Computed values

HSE run on monoclinic BaGa₂La₂O₈Pb (space group P2₁), temperature: 300 finished: HSE06 lattice thermal conductivity along the most conductive direction at 300 K = 1.75 W m-1 K-1, direction-averaged LTC in the isotopically pure limit at 300 K (phonon BTE at the HSE06 level) = 1.63 W m-1 K-1, four-phonon scattering fraction for heat-carrying phonons at 300 K (BTE, HSE06) = 7.1 %, phonon mean free path at 50% cumulative lattice thermal conductivity at 300 K (BTE, HSE06) = 32.0 nm, phonon thermal conductivity along a at 300 K from the BTE with HSE06 force constants = 1.62 W m-1 K-1, κL along b at 300 K (BTE, HSE06) = 1.56 W m-1 K-1